Task: estimate the DFT (r2SCAN) result for Ce₆Mg₂₃Si (Fm3̄m).
Answer: elastic constant C11 60.4 GPa, elastic constant C12 28.1 GPa and elastic constant C44 30.5 GPa

Q: What does DFT (r2SCAN) give for LaNi₅Si₃ (Cmcm)?
A: The elastic constant C11 is 246 GPa, the elastic constant C12 is 110 GPa, the elastic constant C13 is 114 GPa, the elastic constant C22 is 295 GPa, the elastic constant C23 is 97.8 GPa and the elastic constant C33 is 267 GPa.